monoclinic Bi3FeMo2O12 by r²SCAN+D3 (remark: D3 may have made this false) → formation energy -1.8 eV/atom
Hf2AlSi3 in Amm2 by DFT (r2SCAN) → C11 270 GPa, C12 120 GPa, C13 62.3 GPa, C22 251 GPa, C23 68.0 GPa, C33 198 GPa
defect chalcopyrite ZnGa2S4 in I-4, on the r2SCAN structure by PBE0 → calculated smallest direct gap 4.22 eV
tetragonal NdTeF in P4/nmm, tetragonal by DFT (r2SCAN) → shear modulus of elasticity 39.9 GPa, elastic modulus 102 GPa, Poisson's ratio ν 0.28, ρ 7.17 g/cm^3, bulk modulus (K) 74.8 GPa, AU 0.61